DFT results

DFT-HSE06 gives a W atom occupying a Ga site in amorphous Ga₂O₃ (site-to-site average) (remark: this method missed its lab check; a learned potential made the glass; often inside a band) a vertical transition level (+3 → +2) relative to the valence band maximum of 3.80 eV and a vertical transition level (+3 → +2), depth below the conduction band minimum of -0.04 eV. DFT-HSE06 predicts that Cd2 Ge1 Se3 Te1 [P1, #1] has a calculated band gap Eg of 1.52 eV. DFT-PBEsol predicts that Al1 Ga1 Mg1 S1 Se1 Te2 [P1, #1] (under biaxial strain of +0.5% in the (010) plane) has a static εr of 10.1. DFT-r2SCAN predicts that Fe3 Ir2 [C2/m, #12] has a DOS at the Fermi level (SOC included) of 0.62 per eV per atom and a binding energy per atom relative to free atoms (SOC included) of 5.41 eV atom⁻¹. r2SCAN+rVV10 predicts that ordered InAs₀.₅P₀.₅ [P4̄m2, #115] (T = 600 K) has a median mean free path of heat carriers of 380 nm, a median vg (heat carriers) of 2.4 km s⁻¹ and a median relaxation time τ of the heat carriers of 160 ps. DFT-r2SCAN gives In2 Ir2 Rh1 Y3 Zn1 [Amm2, #38] a CIE 1976 lightness of 77, a CIE 1976 a* coordinate of 2, a CIE b* of 0.00 and a CIELAB chroma C* of 2. PET-OMat-S (machine-learned potential) gives TaGeAs [I4mm] a Voigt–Reuss–Hill shear modulus of 99.74 GPa, a VRH Young's modulus of 241.0 GPa, a second-order elastic constant C11 of 233.6 GPa, a second-order elastic constant C12 of 88.84 GPa, a second-order elastic constant C13 of 78.85 GPa and a second-order elastic constant C33 of 279.7 GPa. DFT-r2SCAN gives C3 N4 O1 Zr8 [R3̄m, #166] a bulk modulus of 243 GPa. DFT-r2SCAN gives Ca2 N2 Ni1 [C2/m, #12] a slope of ln(magnetic moment) vs. ln(volume) of 1.18 and a B of 78.0 GPa. BEEF-vdW gives ordered Ba₀.₅Ca₀.₅HgAl [P3̄m1, #164] a frequency of the lowest Γ-point optical mode (negative values denote imaginary frequencies) of 53.83 cm⁻¹. DFT-r2SCAN predicts that WO3 [Pbcm] (remark: has imaginary modes; without LO-TO splitting) has a highest optical phonon frequency at Γ of 1058 cm⁻¹. r2SCAN+rVV10 with HSE06 band edges predicts that a Te monovacancy in Bi1 Si1 Te3 [R3̄, #148] (remark: further charges may be stable) has a ZPL (e⁻ capture at q = +2) of 0.94 eV, a reorganisation energy λ for electron capture by a centre of charge +2 of 0.77 eV, a mean phonon energy ħω for electron capture at q = +2 of 10 meV, a lower bound on the Huang–Rhys factor S for electron capture in charge state +2 of 79.2 and a classical ΔEb for nonradiative electron capture at charge +2 of 0.01 eV. DFT-r2SCAN predicts that Ga2 N1 Ni6 [P4/mmm, #123] has a Ni 3d partial density of states at the Fermi level per eV per Ni atom of 0.90, a Ga 4s partial density of states at the Fermi level per eV per Ga atom of 0.074, a Ga 4p partial density of states at the Fermi level per eV per Ga atom of 0.20 and a N 2p partial density of states at the Fermi level per eV per N atom of 0.52. DFT-r2SCAN predicts that Ag4 Ca1 Mg1 O4 [P1̄, #2] has a mass per unit volume of 6.02 g/cc, an energy relative to competing phases of 86 meV atom⁻¹ and an E_coh per atom of 3.92 eV atom⁻¹. DFT-r2SCAN gives a small hole polaron in Mg1 S1 [R3m, #160] a polaron binding energy of 0.32 eV, an Et − Ev of 1.80 eV, an energy cost of the lattice distortion of 1.48 eV and a hopping energy barrier E_hop of 0.20 eV. DFT-r2SCAN predicts that P2 Pt1 Si3 [P1, #1] (remark: signs depend on the cell's orientation) has a 13 component of the linear electro-optic tensor r of -0.18 pm/V, a 51 component of the linear electro-optic tensor r of -0.12 pm/V, a 31 component of the linear electro-optic tensor r of 0.07 pm/V, a 53 component of the linear electro-optic tensor r of -0.05 pm/V, a 43 component of the linear electro-optic tensor r of 0.04 pm/V and a 33 component of the linear electro-optic tensor r of 0.03 pm/V.